First-principles data

- chalcopyrite N$_{2}$SiZn: r2SCAN meta-GGA conduction-band Fröhlich electron–phonon coupling constant 0.703, polaron binding energy E$_{pol}$ (electron) 67 meV, electron-polaron mass m$_{pol}$ 0.39 m0, hole Fröhlich parameter α$_{h}$ 1.40, polaron binding energy for holes 134 meV, polaron-renormalised hole mass 1.7 m0
- Dy2O2(SO4) in C2/c: r2SCAN meta-GGA conduction-band Fröhlich electron–phonon coupling constant 3.54, polaron binding energy E$_{pol}$ (electron) 209 meV, electron-polaron mass m$_{pol}$ 2.6 m0, hole Fröhlich parameter α$_{h}$ 6.31, ⟨ħω_LO⟩ 56 meV
- orthorhombic GeS$_{2}$: r2SCAN+rVV10 and r2SCAN conduction-band Fröhlich electron–phonon coupling constant 1.37, polaron binding energy E$_{pol}$ (electron) 49 meV, electron-polaron mass m$_{pol}$ 1.5 m0, hole Fröhlich parameter α$_{h}$ 2.87, polaron binding energy for holes 106 meV, polaron-renormalised hole mass 8.7 m0
- triclinic AuO$_{6}$Y$_{3}$ in #2: r2SCAN meta-GGA conduction-band Fröhlich electron–phonon coupling constant 3.77, polaron binding energy E$_{pol}$ (electron) 233 meV, electron-polaron mass m$_{pol}$ 6.4 m0, ⟨ħω_LO⟩ 59 meV
- MgCd3Te4 in I-42m: r2SCAN+rVV10 and r2SCAN conduction-band Fröhlich electron–phonon coupling constant 0.396, polaron binding energy E$_{pol}$ (electron) 8.8 meV, electron-polaron mass m$_{pol}$ 0.13 m0, hole Fröhlich parameter α$_{h}$ 0.903, polaron binding energy for holes 20 meV, polaron-renormalised hole mass 0.82 m0
- tetragonal GaMoO$_{6}$Sc in #102: r2SCAN meta-GGA conduction-band Fröhlich electron–phonon coupling constant 2.48, polaron binding energy E$_{pol}$ (electron) 213 meV, electron-polaron mass m$_{pol}$ 2.5 m0, hole Fröhlich parameter α$_{h}$ 2.81, polaron binding energy for holes 244 meV, polaron-renormalised hole mass 3.7 m0
- Y11Nb3O24 in P1: r2SCAN meta-GGA conduction-band Fröhlich electron–phonon coupling constant 8.48, ⟨ħω_LO⟩ 70 meV
- triclinic hilgardite (Ca$_{2}$B$_{5}$O$_{9}$Cl·H$_{2}$O) in #1: r2SCAN meta-GGA conduction-band Fröhlich electron–phonon coupling constant 3.04, polaron binding energy E$_{pol}$ (electron) 195 meV, electron-polaron mass m$_{pol}$ 1.1 m0, ⟨ħω_LO⟩ 61 meV
- tetragonal BaSSe$_{2}$ in #113: r2SCAN+rVV10 and r2SCAN conduction-band Fröhlich electron–phonon coupling constant 1.50, polaron binding energy E$_{pol}$ (electron) 25 meV, electron-polaron mass m$_{pol}$ 0.63 m0, hole Fröhlich parameter α$_{h}$ 2.68, polaron binding energy for holes 46 meV, polaron-renormalised hole mass 3.9 m0
- AgCd2InSe4 in I-42m: r2SCAN+rVV10 and r2SCAN conduction-band Fröhlich electron–phonon coupling constant 0.270, polaron binding energy E$_{pol}$ (electron) 6.7 meV, electron-polaron mass m$_{pol}$ 0.082 m0, hole Fröhlich parameter α$_{h}$ 0.627, polaron binding energy for holes 16 meV, ⟨ħω_LO⟩ 25 meV
- LuO$_{3}$Rh perovskite: r2SCAN meta-GGA conduction-band Fröhlich electron–phonon coupling constant 2.51, polaron binding energy E$_{pol}$ (electron) 105 meV, electron-polaron mass m$_{pol}$ 5.8 m0, ⟨ħω_LO⟩ 41 meV
- CeH₂CP₂O₆ in C2/m: r2SCAN+U conduction-band Fröhlich electron–phonon coupling constant 19.0, ⟨ħω_LO⟩ 57 meV